First-principles data

| Compound | Space group | System | Functional | Average Poisson strain [%] |
|---|---|---|---|---|
| 2H-WTe2 | P63/mmc | -0.75% uniaxial strain along [11-20] | r²SCAN+rVV10 | 0.152 |